strontium zinc silicide (SrZnSi) (space group C2/m) by r2SCAN meta-GGA => nearest-neighbour spacing d(Si–Si) 2.46 angstrom, nearest-neighbour bond length d(Zn–Si) 2.67 angstrom, nearest-neighbour bond length d(Sr–Zn) 3.09 angstrom
2H-MoSe2 (space group P63/mmc), F on Se's site by r2SCAN+rVV10 with HSE06 band edges (remark: The perfect crystal gains by a distortion that a defect or a carrier set off in another calculation, so it is probably unstable at 0 K, and these numbers are for the undistorted form) => (+/0) level relative to the valence band maximum 0.63 eV, (+/0) level's depth below the conduction band minimum 0.84 eV, (0/-) level relative to the valence band maximum 1.42 eV, (0/-) level's depth below the conduction band minimum 0.05 eV
intermetallic Sc$_3$Pt$_8$Ga$_{19}$ (space group P6$_3$/mmc) by r2SCAN meta-GGA => bulk modulus 130 GPa
cobalt aluminum silicide (Co$_2$Al$_2$Si) (space group P-3m1), (0001) surface plane, non-spin-polarized by r2SCAN meta-GGA => WF 4.41 eV
Cd2ZnSe3 (space group Imm2) by r2SCAN+rVV10 and r2SCAN => elastic modulus c$_{11}$ 85.8 GPa, elastic modulus c$_{12}$ 34.5 GPa, elastic modulus c$_{13}$ 50.4 GPa, elastic modulus c$_{22}$ 90.1 GPa, elastic modulus c$_{23}$ 52.3 GPa, elastic modulus c$_{33}$ 73.8 GPa
intermetallic Sc$_6$NiRh (space group I4/mmm) by r2SCAN meta-GGA => unscreened free-electron (Drude) plasma energy 3.17 eV, unscreened plasma energy (minimum over polarisation directions) 2.43 eV, position of the lowest plasmon resonance 12.67 eV, plasmonic figure of merit −ε′/ε″ at 633 nm 0.12, solar absorptance of an opaque sample 46 %, daylight transmission at 10 nm thickness 38 %
R-3m LaCuO2(01-12) on F-43m ZnSe(110), fit 2 by r2SCAN+rVV10 with HSE06 band edges => ΔE$_v$ (LaCuO$_2$ relative to ZnSe) -0.289 eV, ΔE$_c$ (LaCuO$_2$ relative to ZnSe) 1.19 eV
fluorite-type radium difluoride(311) surface, 9.5 Å thin film by r2SCAN+SOC => γ$_{surf}$ 0.71 J/m2
beryllium phosphinate (Be(H$_2$PO$_2$)$_2$) (space group P4$_1$2$_1$2), gallium incorporated on the beryllium sublattice (GaBe) by r2SCAN+rVV10 with HSE06 band edges => (+/0) level relative to the valence band maximum 4.50 eV, (+/0) level's depth below the conduction band minimum 3.02 eV, (0/-) level relative to the valence band maximum 4.83 eV, (0/-) level's depth below the conduction band minimum 2.69 eV
intermetallic Ru$_3$Co$_2$Ni(11-20) surface (space group P3m1), 5.3 Å thin film by r2SCAN meta-GGA (remark: doubtful) => γ$_{surf}$ 2.84 J/m2
intermetallic CaMg$_{12}$Zn$_5$ (space group Immm) by r2SCAN meta-GGA => calculated bandgap energy 0.00 eV
bismuth titanium tantalum oxide (BiTiTaO$_6$) (space group P-31c), (10-10) surface plane, terminated by half a plane of Bi$_2$O$_4$, with TiTa beneath, from the bulk band edges by r2SCAN meta-GGA => surface electron affinity (EA) 3.40 eV
cation-ordered rock-salt trilithium niobate by r2SCAN meta-GGA => Kurtz–Perry effective second-harmonic generation coefficient d$_{KP}$ 0.55 pm/V, largest nonlinear optical coefficient d with fundamental and second harmonic polarised in the same direction 0.75 pm/V, refractive index (RI) 1.922, nonlinear optical Miller delta δ$_M$ 0.028 pm/V
iron tin bromide (Fe$_2$SnBr$_8$) (space group C2/m) by r2SCAN+U+rVV10 => electron effective mass along [001] 4.1 m_0, electron effective mass along [010] 37 m_0
ordered Sc$_{0.125}$Al$_{0.875}$N(021) surface (space group Cm), Al$_4$N$_3$-terminated, with N beneath and, on the other side, ScAl$_3$N$_4$-terminated, with N beneath by r2SCAN meta-GGA => γ$_{avg}$ 2.10 J/m2, occupied surface-state energy relative to the VBM 0.77 eV, unoccupied surface-state position below the conduction band edge 1.29 eV, mean tensile surface stress averaged over in-plane directions -1.0 N/m
intermetallic Ca$_2$MgRh$_2$In$_3$ (space group Cm) by r2SCAN meta-GGA => bulk modulus 64 GPa